First-principles data

When Na<sub>5</sub>Ho<sub>4</sub>Si<sub>4</sub>O<sub>16</sub>F [I-4] (at 300 K) is calculated with r2SCAN meta-GGA, the median group velocity v<sub>g</sub> of the heat carriers is 2.9 km s⁻¹.